r2SCAN+D4 run on SrN₆ [Fddd, No. 70], substitutional S impurity at the N site (S_{N}) (3-fold site), substitution level 1/36 finished: net μ_spin per cell = 1 μ_B, highest spin moment of any atom = 0.160 μ_B
DFT-HSE06 run on Sr₂AgAuP₂ [P6̄m2, No. 187] finished: calculated energy band gap = 0.00 eV
DFT-r2SCAN run on MgPd₂Ga₂ [P4/mbm, No. 127] finished: unscreened plasma frequency = 5.06 eV, Fermi-surface rms average of vF = 9.26 ×10⁵ m/s, bulk resistivity × electron mean free path = 18.5 ×10⁻¹⁶ Ω m², ωp,min = 4.78 eV, maximum plasma frequency = 5.57 eV, resistivity–mean free path product along the best axis = 14.7 ×10⁻¹⁶ Ω m²
DFT-r2SCAN run on AgZnIrF₆ [P3̄1c, No. 163], calculated at 300 K finished: Λ_median of heat-carrying phonons = 8.0 nm, median vg (heat carriers) = 1.5 km s⁻¹, median relaxation time τ of the heat carriers = 4.8 ps